Computed values

Task: estimate the r²SCAN+rVV10 result for C14H12CdN8S2 (space group P-1).
Answer: repeat distance per layer in the bulk 6.91 Å and nearest atom-pair distance across the interlayer gap 2.55 Å

Q: What does r²SCAN+rVV10 give for C2H7NaO4S2 (space group Pna21, no. 33)?
A: The repeat distance per layer in the bulk is 11.68 Å and the nearest atom-pair distance across the interlayer gap is 2.29 Å.